First-principles data

Calculations on Mg replacing Ga in rhombohedral CdGaAsS (space group R3m) with r2SCAN with HSE06 band edges yield a transition level ε(0/-1) measured from the VBM of 0.04 eV and a transition level ε(0/-1) measured down from the CBM of 1.35 eV. Calculations on Mg replacing Al in rhombohedral Sr₆ScAl(BO₃)₆ (space group R3̄) with hybrid DFT (HSE06) (remark: further charges may be stable) yield a transition level ε(0/-1) measured from the VBM of 0.64 eV and a transition level ε(0/-1) measured down from the CBM of 6.26 eV. Calculations on F replacing O in orthorhombic Cd₄OS₃ (space group Pmn2₁) with r2SCAN with HSE06 band edges yield a transition level ε(+1/0) measured from the VBM of 1.75 eV and a transition level ε(+1/0) measured down from the CBM of 0.02 eV. With DFT (r2SCAN), we obtain for interstitial Ni in amorphous In2O3 (mean over sites) (remark: the same calculation in HSE06 failed its lab check; a learned potential made the glass; only 1 of 6 sites gave a value) a transition level ε(+1/0) measured from the VBM of 1.99 eV. With hybrid DFT (HSE06), we obtain for As vacancy in SrLaAsSe (space group R3m) (remark: further charges may be stable) a transition level ε(+3/+2) measured from the VBM of 0.38 eV, a transition level ε(+3/+2) measured down from the CBM of 0.99 eV, a transition level ε(+2/+1) measured from the VBM of 1.26 eV, a transition level ε(+2/+1) measured down from the CBM of 0.11 eV, a transition level ε(+1/0) measured from the VBM of 1.35 eV and a transition level ε(+1/0) measured down from the CBM of 0.02 eV. With r2SCAN with HSE06 band edges, we obtain for a F-site vacancy in tetragonal Na₅Nd₄Si₄O₁₆F (space group I4̄) (remark: further charges may be stable; 4f levels left out) a transition level ε(+1/0) measured from the VBM of 4.94 eV, a transition level ε(+1/0) measured down from the CBM of 1.39 eV, a transition level ε(0/-1) measured from the VBM of 5.74 eV and a transition level ε(0/-1) measured down from the CBM of 0.58 eV. Calculations on a S-site vacancy in orpiment (As₂S₃) (space group P2₁/c) (Wyck. 4e, frac. coords [0.39, 0.62, 0.9]) with hybrid DFT (HSE06) (remark: further charges may be stable) yield a transition level ε(+2/0) measured from the VBM of 0.52 eV, a transition level ε(+2/0) measured down from the CBM of 2.20 eV, a transition level ε(0/-2) measured from the VBM of 2.30 eV and a transition level ε(0/-2) measured down from the CBM of 0.43 eV. With hybrid DFT (HSE06), we obtain for a S-site vacancy in tungstenite (WS₂) (space group P6₃/mmc) a transition level ε(0/-1) measured from the VBM of 1.09 eV and a transition level ε(0/-1) measured down from the CBM of 0.42 eV. Calculations on Cl replacing O in 2H-CuInO₂ with hybrid DFT (HSE06) yield a transition level ε(+1/0) measured from the VBM of 1.58 eV and a transition level ε(+1/0) measured down from the CBM of 0.10 eV. Calculations on interstitial V in ZnV2O6 (space group Pbcn) with r2SCAN with HSE06 band edges (remark: further charges may be stable) yield a transition level ε(+1/0) measured from the VBM of 2.67 eV and a transition level ε(+1/0) measured down from the CBM of 0.84 eV. Calculations on a Ga-site vacancy in β-GaSe with r2SCAN+rVV10 with HSE06 band edges (remark: further charges may be stable) yield a transition level ε(0/-1) measured from the VBM of 0.06 eV, a transition level ε(0/-1) measured down from the CBM of 1.82 eV, a transition level ε(-1/-2) measured from the VBM of 1.67 eV, a transition level ε(-1/-2) measured down from the CBM of 0.21 eV, a transition level ε(-2/-3) measured from the VBM of 1.70 eV and a transition level ε(-2/-3) measured down from the CBM of 0.18 eV. With DD-RSH-CAM, we obtain for Co replacing Ga in trigonal Ag₂GaAlO₄ (space group P3̄m1) a transition level ε(0/-1) measured from the VBM of 1.41 eV and a transition level ε(0/-1) measured down from the CBM of 1.66 eV. Calculations on a S-site vacancy in triclinic DyPSe₃S (space group P1̄) with hybrid DFT (HSE06) (remark: further charges may be stable; 4f levels left out) yield a transition level ε(+1/0) measured from the VBM of 0.69 eV and a transition level ε(+1/0) measured down from the CBM of 1.43 eV. With r2SCAN with HSE06 band edges, we obtain for P replacing Si in kyanite (Al₂SiO₅) (crystallographic site 2i, (x, y, z) = (0.21, 0.7, 0.07)) a transition level ε(+1/-1) measured from the VBM of 6.21 eV, a transition level ε(+1/-1) measured down from the CBM of 1.49 eV, a transition level ε(-1/-3) measured from the VBM of 7.23 eV and a transition level ε(-1/-3) measured down from the CBM of 0.47 eV. Calculations on F replacing O in monoclinic C₂H₁₀N₂O₆P₂Zn₂ (space group P2₁/c) (Wyck. 4e, frac. coords [0.43, 0.73, 0.2]) with r2SCAN+rVV10 with HSE06 band edges yield a transition level ε(+1/-1) measured from the VBM of 4.05 eV and a transition level ε(+1/-1) measured down from the CBM of 3.04 eV. With DFT (r2SCAN), we obtain for the Mg-Ge pair (Mg_Al–Ge_Al) in wurtzite AlN (space group P6₃mc) a transition level ε(+1/0) measured from the VBM of -0.16 eV and a transition level ε(0/-2) measured from the VBM of 4.60 eV. Calculations on the Cd-Cd pair (Cd_In–Cd_In) in zinc blende InP (space group F4̄3m) with hybrid DFT (HSE06) (remark: the host may rearrange around Cd_In–Cd_In(+1)) yield a transition level ε(+1/-1) measured from the VBM of 0.04 eV and a transition level ε(+1/-1) measured down from the CBM of 1.32 eV. With hybrid DFT (HSE06), we obtain for Cl replacing S in monoclinic AsSF (space group P2₁/m) a transition level ε(+1/0) measured from the VBM of 1.26 eV, a transition level ε(+1/0) measured down from the CBM of 2.18 eV, a transition level ε(0/-1) measured from the VBM of 2.30 eV and a transition level ε(0/-1) measured down from the CBM of 1.15 eV. Calculations on Bi replacing Hf in melt-quenched amorphous O₀.₆₆₆₇Hf₀.₁₆₆₇Si₀.₁₆₆₇ (averaged over sites) with DFT (r2SCAN) (remark: the same calculation in HSE06 failed its lab check; a learned potential made the glass) yield a transition level ε(+1/0) measured from the VBM of 0.64 eV, a transition level ε(0/-1) measured from the VBM of 0.51 eV, a transition level ε(-1/-2) measured from the VBM of 4.34 eV and a transition level ε(+1/-1) measured from the VBM of 0.57 eV. With r2SCAN+rVV10 with HSE06 band edges, we obtain for a S antisite on the Ga site in monoclinic Ga₂TeS₂ (space group Cc) (at (0, 0.07, 0), Wyckoff 4a) a transition level ε(+1/0) measured from the VBM of 0.72 eV, a transition level ε(+1/0) measured down from the CBM of 1.80 eV, a transition level ε(0/-1) measured from the VBM of 1.06 eV, a transition level ε(0/-1) measured down from the CBM of 1.47 eV, a transition level ε(-1/-2) measured from the VBM of 1.86 eV and a transition level ε(-1/-2) measured down from the CBM of 0.67 eV. With hybrid DFT (HSE06), we obtain for Li replacing Mg in trigonal SrMg₂N₂ (space group P3̄m1) (remark: further charges may be stable) a transition level ε(0/-1) measured from the VBM of 0.38 eV and a transition level ε(0/-1) measured down from the CBM of 2.53 eV. With hybrid DFT (HSE06), we obtain for interstitial Li in V2O3(SeO4)2 (space group C2/c) a transition level ε(+1/0) measured from the VBM of 2.58 eV and a transition level ε(+1/0) measured down from the CBM of 1.15 eV. Calculations on an O-site vacancy in baddeleyite-type TiO₂ (Wyck. 4e, frac. coords [0.44, 0.18, 0.65]) with r2SCAN with HSE06 band edges (remark: further charges may be stable) yield a transition level ε(+2/+1) measured from the VBM of 2.88 eV and a transition level ε(+2/+1) measured down from the CBM of 0.96 eV. With r2SCAN+rVV10 with HSE06 band edges, we obtain for an interstitial H atom in cubic MgCd₃S₄ (space group P4̄3m) a transition level ε(+1/-1) measured from the VBM of 2.12 eV and a transition level ε(+1/-1) measured down from the CBM of 0.57 eV. With hybrid DFT (HSE06), we obtain for Pb on Si's site in amorphous Si3N4 (mean over sites) (remark: this method failed its lab check in oxides; a learned potential made the glass) a transition level ε(0/-1) measured from the VBM of 2.02 eV, a transition level ε(0/-1) measured down from the CBM of 2.19 eV, a transition level ε(-1/-2) measured from the VBM of 1.72 eV, a transition level ε(-1/-2) measured down from the CBM of 2.49 eV, a transition level ε(0/-2) measured from the VBM of 1.87 eV and a transition level ε(0/-2) measured down from the CBM of 2.34 eV. With r2SCAN+rVV10 with HSE06 band edges, we obtain for Mg on Be's site in alpha-BeCl2 (space group Ibam) a transition level ε(+1/0) measured from the VBM of 1.18 eV, a transition level ε(+1/0) measured down from the CBM of 6.67 eV, a transition level ε(0/-1) measured from the VBM of 7.54 eV and a transition level ε(0/-1) measured down from the CBM of 0.31 eV. Calculations on N vacancy in BaMg3TiN4 (space group Cm) (site 2a at 0.62 0 0.37) with r2SCAN with HSE06 band edges (remark: further charges may be stable) yield a transition level ε(+3/+2) measured from the VBM of 0.62 eV, a transition level ε(+3/+2) measured down from the CBM of 2.71 eV, a transition level ε(+2/+1) measured from the VBM of 1.44 eV, a transition level ε(+2/+1) measured down from the CBM of 1.89 eV, a transition level ε(+1/0) measured from the VBM of 2.66 eV and a transition level ε(+1/0) measured down from the CBM of 0.67 eV. With r2SCAN with HSE06 band edges, we obtain for N on O's site in β-Mg2P2O7 (space group C2/m) (site 2c at 0 0 0.5) (remark: further charges may be stable) a transition level ε(0/-1) measured from the VBM of 2.53 eV and a transition level ε(0/-1) measured down from the CBM of 4.97 eV. Calculations on interstitial S in MgCd4S5 (space group I-4) with hybrid DFT (HSE06) yield a transition level ε(+2/+1) measured from the VBM of 0.51 eV, a transition level ε(+2/+1) measured down from the CBM of 2.08 eV, a transition level ε(+1/0) measured from the VBM of 0.54 eV and a transition level ε(+1/0) measured down from the CBM of 2.05 eV. Calculations on a Sb-site vacancy in monoclinic IrSb₂ (space group P2₁/c) (Wyck. 4e, frac. coords [0.35, 0.13, 0.62]) with r2SCAN with HSE06 band edges (remark: further charges may be stable) yield a transition level ε(0/-1) measured from the VBM of 0.40 eV, a transition level ε(0/-1) measured down from the CBM of 0.36 eV, a transition level ε(-1/-2) measured from the VBM of 0.60 eV and a transition level ε(-1/-2) measured down from the CBM of 0.16 eV. With hybrid DFT (HSE06), we obtain for the N self-interstitial in orthorhombic LiSi₂N₃ (space group Cmc2₁) (remark: further charges may be stable) a transition level ε(-1/-3) measured from the VBM of 4.11 eV and a transition level ε(-1/-3) measured down from the CBM of 2.39 eV. With hybrid DFT (HSE06), we obtain for Al vacancy in rhombohedral LaAlO3 (space group R-3c) a transition level ε(+3/+1) measured from the VBM of 0.61 eV, a transition level ε(+3/+1) measured down from the CBM of 4.82 eV, a transition level ε(+1/-3) measured from the VBM of 1.14 eV and a transition level ε(+1/-3) measured down from the CBM of 4.30 eV.